Simulation summary

NiAsO3 in P-31m, temperature: 300 by Boltzmann equation in r2SCAN+U (remark: without scattering by spins) → mean lattice thermal conductivity at 300 K by the Boltzmann equation in r2SCAN+U 19.07 W/(m K), lattice thermal conductivity in r2SCAN+U at 300 K in the worst direction 14.75 W/(m K), ratio of the lattice thermal conductivity in r2SCAN+U at 300 K in the best direction to that in the worst 1.44
Ca3VO4 in No. 221, temperature: 300 by Boltzmann equation in r2SCAN+U (remark: without scattering by spins) → mean lattice thermal conductivity at 300 K by the Boltzmann equation in r2SCAN+U 17.11 W/(m K), lattice thermal conductivity in its worst direction at 300 K by the Boltzmann equation in r2SCAN+U 17.11 W/(m K), ratio of the best direction's lattice thermal conductivity to the worst's at 300 K by the Boltzmann equation in r2SCAN+U 1.00